Calculated properties

HSE gives NiAs-type VTe (P63/mmc) a maximum phonon frequency ω_max at Γ (HSE06, no NAC) of 216 cm^-1, an IR intensity of the strongest mode (HSE06) of 132 km/mol per formula unit, a summed intensity of all IR-active modes per unit volume with the HSE06 hybrid functional of 4.03 km/mol per Å³, a HSE06-calculated ratio of the strongest infrared line's strength to the summed strength of all lines of 70 % and a ν (strongest IR line, HSE06) of 216 cm^-1.
HSE gives CrF2 (P42/mnm) a maximum phonon frequency ω_max at Γ (HSE06, no NAC) of 461 cm^-1, an IR intensity of the strongest mode (HSE06) of 324 km/mol per formula unit, a summed intensity of all IR-active modes per unit volume with the HSE06 hybrid functional of 15.41 km/mol per Å³, a HSE06-calculated ratio of the strongest infrared line's strength to the summed strength of all lines of 49 % and a ν (strongest IR line, HSE06) of 419 cm^-1.